{"compound": "infinite-layer CaCuO₂", "method": "WC", "unit cell volume [Å³]": 46.51, "number of formula units Z": 1}
{"compound": "CuGe₃", "space_group": "#164", "method": "r²SCAN", "unit cell volume [Å³]": 1587, "number of formula units Z": 20}
{"compound": "Sc₃Rh₄Si₄", "space_group": "#71", "method": "r²SCAN", "unit cell volume (Z = 2) [Å³]": 341.7, "volume per atom [Å³]": 15.53}
{"compound": "WTaGe2Si2", "space_group": "P4mm", "method": "LDA", "unit cell volume [Å³]": 86.10, "number of atoms in the cell": 6}
{"compound": "Sr₂HfSnO₆", "space_group": "#87", "method": "r²SCAN", "unit cell volume (Z = 2) [Å³]": 269.0}
{"compound": "BaCaZn2In2", "space_group": "P-3m1", "method": "GGA-PBEsol", "unit cell volume [Å³]": 157.9, "number of atoms in the cell": 6, "volume per atom [Å³]": 26.32}
{"compound": "HfTa₂", "space_group": "#227", "method": "vdW-DF-cx", "unit cell volume [Å³]": 468.8, "number of formula units Z": 8}
{"compound": "MgAl2B6", "space_group": "P6/mmm", "method": "GGA-PBEsol", "unit cell volume [Å³]": 78.10, "number of atoms in the cell": 9, "volume per atom [Å³]": 8.678}
{"compound": "MoRu₃Si₂", "space_group": "#123", "method": "r²SCAN", "unit cell volume [Å³]": 78.32, "number of atoms in the cell": 6}
{"compound": "Sr₃Sc₄O₉", "space_group": "#146", "method": "r2SCAN0", "unit cell volume (hexagonal axes) [Å³]": 649.4, "number of atoms in the cell": 48}
{"compound": "CaCrSi", "space_group": "P4/nmm", "method": "r²SCAN", "unit cell volume [Å³]": 124.1, "number of atoms in the cell": 6}
{"compound": "ordered Mo₀.₅W₀.₅S₃", "space_group": "#85", "method": "GGA-PBEsol", "remark": "doubtful: it relaxed to a cell whose proportions differ from the given one's by over 8%", "unit cell volume [Å³]": 381.9, "number of atoms in the cell": 16}